Computed values

Calculations on Ba3Sr3As2PBr3 (space group Cm) (+3.6% equibiaxial strain in (010), other strain components zero) with optB88-vdW yield a computed E_g of 1.4 eV. With DFT-r2SCAN, we obtain for WMn (space group Pm-3m) a largest site-resolved magnetic moment of 2.24 μB, a magnetization of 0.56 T, an unsigned degree of spin polarisation at E_F of 63 % and an energy gain of the FM state over the most stable alternative spin configuration of 38.4 meV per magnetic atom. With DFT (LDA), we obtain for HfZr2TiS8 (space group C222) a computed E_g of 0.0 eV. With r2SCAN+rVV10, we obtain for Na2PbTcCl8 (space group P2/m) an electron density-of-states effective mass of 9.6 m_e, an effective density of states for electrons at T = 300 K of 7.4e+20 per cm³, a gap to the next-higher conduction band in the same spin channel of 0.09 eV, a hole effective mass of 0.96 m_e, a hole density-of-states effective mass of 4.4 m_e and a VB effective density of states at 300 K of 2.3e+20 per cm³. Calculations on Sr2Ir2GaGe (space group P4mm) with DFT-PBEsol yield a lowest zone-center optical phonon frequency (negative if imaginary) of 98.28 cm-1. Calculations on TiOCl (space group Pmmn) with r2SCAN+U+rVV10 yield a CBM effective mass of 2.40 m_e. With DFT-r2SCAN, we obtain for Ba3Rh3Sn (space group Cmcm) a real dielectric function ε_1(633 nm) of 1.6 and an imaginary relative permittivity (2nk) at 633 nm of 16. Calculations on Ca incorporated on the Y sublattice in cubic Y2O3 with DFT-HSE06 (remark: the host may rearrange around Ca_Y(+1)) yield a net spin magnetic moment m_s at defect charge +1 of 2 μB. With DFT-r2SCAN, we obtain for Ta with Sb in solid solution (750 K) an intergranular segregation free energy of -0.707 eV, an E_seg,min of -0.559 eV and a solute misfit volume of 2.535 Å^3. Calculations on holes in orthorhombic AgInSe2 with HSE06 + spin-orbit coupling yield a thermoelectric power at 600 K and a carrier density of 1e+18 cm⁻³ of 588 uV/K, a thermoelectric power at 600 K and a carrier density of 1e+19 cm⁻³ of 392 uV/K, a thermoelectric power at 600 K and a carrier density of 1e+20 cm⁻³ of 212 uV/K and a thermoelectric power at 600 K and a carrier density of 1e+21 cm⁻³ of 82 uV/K. With DFT-r2SCAN, we obtain for CaIr3Ga2 (space group P6/mmm) a volume of 17 Å³ per atom. With DFT-r2SCAN, we obtain for NaCuZrSe3 (space group Cmcm) a ΔH_f of -1.3 eV/atom. With PBE0, we obtain for C on O's site in bixbyite In2O3 (space group Ia-3) (remark: the host may rearrange around C_O(+4)) a metastable charge-state transition level (+5/+4) referenced to the VBM of 1.60 eV. With DFT-HSE06, we obtain for CoPtSbO6 (space group P-31c) a computed E_g of 1.0 eV. Calculations on Pt6CuSn (space group P4/mmm) with DFT-r2SCAN yield a 5d orbital population per Pt atom (occupied states) of 9.0, an E_F-referenced center of mass of the occupied Pt 5d partial DOS of -3.36 eV, a 3d orbital population per Cu atom (occupied states) of 9.7, an E_F-referenced center of mass of the occupied Cu 3d partial DOS of -2.10 eV, a 5s orbital population per Sn atom (occupied states) of 1.4 and an E_F-referenced center of mass of the occupied Sn 5s partial DOS of -8.28 eV. With r2SCAN shifted to the HSE06 gap, we obtain for RbTlBe2F6 (space group Imma) a real part of the refractive index for E ∥ a at 589 nm of 1.60, a refractive index n_b at 589 nm of 1.53 and a refractive index at 589 nm for light polarized along c of 1.55. With HSE06 + spin-orbit coupling, we obtain for free carriers (electrons) in Na3H5Se4O16 (space group P-1) a maximum power factor divided by relaxation time at 300 K of 3.2 ×10¹⁰ W/(m K² s), a maximum power factor divided by relaxation time at 600 K of 8.7 ×10¹⁰ W/(m K² s) and a maximum power factor divided by relaxation time at 900 K of 15 ×10¹⁰ W/(m K² s). Calculations on TiAuSn (space group P63mc) with DFT-r2SCAN yield an EFG V_zz (Ti) of -3.93 ×10²¹ V/m², an EFG asymmetry parameter η at the Ti site of 0.10, a Ti quadrupolar coupling magnitude of 23.5 MHz, a highest pure quadrupole resonance frequency of titanium of 5.02 MHz, an EFG V_zz (Sn) of 10.0 ×10²¹ V/m² and an EFG asymmetry parameter η at the Sn site of 0.01. With DFT-HSE06, we obtain for Ra2AcIrO6 (space group R-3) a computed minimum vertical gap between the valence and conduction bands of 1.33 eV. Calculations on Cu2MgMn4(PO4)6 (space group P1) with r2SCAN+U yield an energy above the convex hull of 61 meV per atom and a D_calc of 3.55 g/cc. With DFT-r2SCAN, we obtain for ScRuCu2 (space group P4/mmm) an average QTAIM atomic volume of Sc of 9.6 Å^3, an average QTAIM atomic volume of Ru of 18.7 Å^3 and an average QTAIM atomic volume of Cu of 13.8 Å^3. Calculations on C32H18F4 (space group P-1) with r2SCAN+rVV10 yield a CBM effective mass of 7.90 m_e. Calculations on Ba2AuGa (space group P21/m) with DFT-r2SCAN yield a 5p orbital population per Ba atom (occupied states) of 6.0, an E_F-referenced center of mass of the occupied Ba 5p partial DOS of -14.29 eV, a 5d orbital population per Au atom (occupied states) of 9.7, an E_F-referenced center of mass of the occupied Au 5d partial DOS of -4.68 eV, a 4s orbital population per Ga atom (occupied states) of 1.6 and an E_F-referenced center of mass of the occupied Ga 4s partial DOS of -5.82 eV. Calculations on free carriers (electrons) in LaBiO3 (space group R-3) with r2SCAN + spin-orbit coupling yield a maximum power factor divided by relaxation time at 300 K of 9.7 ×10¹⁰ W/(m K² s), a maximum power factor divided by relaxation time at 600 K of 22 ×10¹⁰ W/(m K² s) and a maximum power factor divided by relaxation time at 900 K of 31 ×10¹⁰ W/(m K² s). Calculations on Ca5B3N6 (space group Im-3m) with DFT-r2SCAN yield a shear modulus of 44.8 GPa, a Young's modulus of 116 GPa, a transverse contraction ratio of 0.30, a D_calc of 2.66 g/cc, a B of 95.6 GPa and a universal elastic anisotropy (A_U) of 0.96. With DFT-HSE06, we obtain for Ca2GaGeP (space group P21/m) a computed minimum vertical gap between the valence and conduction bands of 1.03 eV and a computed electronic band gap E_g with SOC included of 0.33 eV. Calculations on FeCoNi2 (space group Cmmm) with DFT-r2SCAN yield an unscreened free-electron (Drude) plasma energy of 6.93 eV, a lowest principal unscreened plasma frequency of 6.72 eV, an energy of the lowest plasmon mode of 11.67 eV, a Q_LSP (−ε′/ε″) at 633 nm of 0.33, an opaque-surface solar absorptance α_sol of 32 % and a visible light transmittance of a 10 nm film of 18 %. With WC, we obtain for ordered Sn0.5Ge0.125Si0.375 (space group P3m1) (external pressure of 3 GPa) a density of states within about 0.2 eV of the Fermi energy of 0.260 states/eV per atom. Calculations on cubic antiperovskite Ba3BiN(211) with DFT-r2SCAN yield a surface energy of 0.5 J/m^2. With HSE06 + spin-orbit coupling, we obtain for holes in GaSe2 (space group P-1) a thermoelectric power at 300 K and a carrier density of 1e+18 cm⁻³ of 664 uV/K, a thermoelectric power at 300 K and a carrier density of 1e+19 cm⁻³ of 466 uV/K, a thermoelectric power at 300 K and a carrier density of 1e+20 cm⁻³ of 271 uV/K and a thermoelectric power at 300 K and a carrier density of 1e+21 cm⁻³ of 94 uV/K. Calculations on germanium-tellurium glass (41 at.% Ge and 59 at.% Te) with r2SCAN with HSE06's shift (remark: a learned potential made the glass; this method failed a lab check: Tauc gap, between like materials) yield a computed E_Tauc of 0.403 eV. With HSE12s, we obtain for NbInSn (space group Cmcm) a computed E_g of 0.0 eV.